DFT results

## Ca1 O6 V2 [C2/m, monoclinic], F dopant on an O site (F_O), on the 4i (0.09, 0, 0.73) site
r²SCAN with HSE06 band edges results
remark: further charges may be stable
zero-phonon line for hole capture in charge state 0: 2.63 eV
Franck-Condon shift d_FC for capture of a hole by a center of charge 0: 0.78 eV
average phonon energy ⟨ħω⟩ for hole trapping at a defect of charge 0: 89 meV
Huang–Rhys factor (lower bound) for hole capture in the 0 charge state: 8.8
classical activation energy for non-radiative capture of a hole by the defect with charge 0: 1.10 eV
PL peak position for radiative hole capture by the 0 charge state: 1.85 eV

## Ag3 K3 Na2 O12 Sn4 [C2/m, monoclinic]
DFT (r2SCAN) results
modulus of rigidity (G): 38 GPa
E: 100 GPa

## Au14 Cr1 In1 [Amm2, orthorhombic]
DFT (r2SCAN) results
(ρλ)_max (worst transport axis): 17.5 ×10⁻¹⁶ Ω m²
degree of transport spin polarisation: -8 %

## Pt1 Rh5 Y6 [Cmmm, orthorhombic]
DFT (r2SCAN) results
imaginary part of the interband dielectric function at 0.5 eV: 95
imaginary part of the interband dielectric function at 0.75 eV: 41
imaginary part of the interband dielectric function at 1 eV: 28
imaginary part of the interband dielectric function at 1.25 eV: 21
imaginary part of the interband dielectric function at 1.5 eV: 16
imaginary part of the interband dielectric function at 2 eV: 8.6

## Al1 Co2 Sn3 Y2 [Cm, monoclinic]
DFT (r2SCAN) results
absorptive part ε_2 of the interband dielectric function averaged from 800 to 2500 nm: 24

## GaV2O5 [C2/c]
r²SCAN+U results
average volume per atom: 12 Å3/atom

## CrSbSe [P21/c]
r²SCAN shifted to the HSE06 gap results
computed absorption onset energy minus bandgap: 0.35 eV
threshold energy for direct absorption of 10 per micrometer: 1.57 eV
direct contribution to the absorption coefficient at 589 nm: 37 per μm
ideal solar conversion efficiency of a 0.5 micron thick PV cell without phonon-assisted absorption: 16.2 %

## In3 Li3 Ni1 Pt3 Sn1 Ti4 [Cm, monoclinic]
r²SCAN+rVV10 results
average volume per atom: 16 Å3/atom

## Bi2 Cl1 O4 Tm1 [P4/mmm, tetragonal]
DFT (r2SCAN) results
remark: 4f levels left out
dE_g/dP: -19.3 meV/GPa
computed hydrostatic deformation potential of the gap (dE_g/dlnV): 1.39 eV
computed slope of the minimum direct gap vs. ln(V/V_0): 2.11 eV
bulk modulus −V(∂P/∂V): 71.7 GPa

## Pd3 Rh1 Zr4 [Pm, monoclinic]
DFT (r2SCAN) results
remark: metallic, and in good metals electrons carry most of the heat
K/G: 4.28
longitudinal wave velocity: 4.71 km/s
v_t: 1.99 km/s
mean sound speed: 2.25 km/s
Debye temperature (Θ_D): 252 K
minimum lattice thermal conductivity κ_min: 0.68 W/mK

## Ge1 Ru2 Si1 Th1 [I4mm, tetragonal]
DFT (r2SCAN) results
distance between the nearest ruthenium and silicon atoms: 2.37 Å
distance between the nearest ruthenium and germanium atoms: 2.46 Å
distance between the nearest thorium and ruthenium atoms: 3.20 Å

## beta-ThSiO4
hybrid DFT (HSE06) results
computed direct band gap: 7.02 eV